Simulation summary

r2SCAN run on CrMn3Ir12 (No. 123) finished: net magnetic moment = 3.79 μB/formula unit
r2SCAN run on Ti11Se4 (C2/m) finished: total magnetic moment = 0.00 μB per formula unit
r2SCAN+rVV10 run on GeCr2SiSe6 (No. 146) (remark: another spin order may be lower) finished: total magnetic moment per formula unit = 6.0 μB
r2SCAN+rVV10 run on In3Se (No. 166) finished: total magnetic moment per formula unit = 0.00 μB
r2SCAN run on ZnInO(BO3) (C2/m) finished: net moment per formula unit = 0.00 μB
r2SCAN run on InTi4S8 (No. 216) finished: magnetic moment = 0.00 μB/formula unit
r2SCAN+rVV10 run on PdAuTl3 (No. 156) finished: magnetic moment = 0.00 μB/formula unit
r2SCAN+rVV10 run on Ti13W2O32 (No. 69) finished: magnetic moment = 0.00 μB per formula unit
PBEsol run on V3As2Se3 (No. 189) (remark: not the ground state) finished: magnetic moment per formula unit = 3.02 μB
r2SCAN run on Li2CaMg2Cd5 (No. 123) finished: magnetic moment = 0.00 μB/formula unit
r2SCAN run on Zr2Ti2MoCu (No. 129) (remark: the magnetic order is undecided) finished: net magnetic moment = 0.44 μB per formula unit
LDA run on MAB phase Mo2AlB2 (No. 65) finished: total magnetic moment = 0.00 μB per formula unit
r2SCAN run on Zn2Hf5N3 (No. 166) finished: net moment = 0.00 μB/formula unit
PBEsol run on Li2GeWO6 (No. 146) finished: net magnetic moment per formula unit = 0.00 μB
HSE06 run on Ruddlesden-Popper Ca3Ti2O7 finished: total spin moment per formula unit = 0.00 μB
r2SCAN+U run on Gd2Ni2O5 (No. 155) finished: magnetic moment per formula unit = 1.43 μB
r2SCAN run on Lu3ScCr6O24 (No. 5) finished: total spin moment = 0.00 μB/formula unit
r2SCAN run on potassium tetrafluoroscandate (KScF4) (No. 13) finished: magnetic moment = 0.00 μB/formula unit
r2SCAN run on ZrTi3Fe4 (No. 123) finished: magnetic moment = 2.6 μB/formula unit
LDA (VWN) run on RhCo3Ni2Al6 (I4/mmm) finished: magnetic moment = 0.00 μB/formula unit
r2SCAN run on Na2CuCdF7 (No. 74) finished: total spin moment = 0.00 μB per formula unit
HSE06 run on La2TiO5 (No. 14) finished: magnetic moment per formula unit = 0.00 μB
r2SCAN run on Cs4PuF7 (No. 12) finished: total spin moment per formula unit = 5.00 μB
r2SCAN run on Sc2Mg3Zr3 (No. 38) finished: total magnetic moment = 0.00 μB/formula unit